BaO2Sn (space group P21/c, no. 14), n-type carriers by HSE06+SOC -> S at carrier concentration 1e+18 cm⁻³ and T = 600 K -553 uV/K, S at carrier concentration 1e+19 cm⁻³ and T = 600 K -356 uV/K, S at carrier concentration 1e+20 cm⁻³ and T = 600 K -176 uV/K, S at carrier concentration 1e+21 cm⁻³ and T = 600 K -60 uV/K